First-principles data

Formula, Symmetry, Case, Method, Result
BaCaMg, I4mm, -, r2SCAN, average volume per atom 42.3 Å3/atom
ZrSi2-type TiGe2, -, compare: mixture, RPBE against the same mixture, RPBE reaction energy for formation from the competing phases 23 meV atom⁻¹
Na4Ni3F12, R-3, -, HSE06, Eg (HSE06) 1.94 eV
WSiC2, "P3m1, #156", -, r2SCAN, formation enthalpy 0.24 eV/atom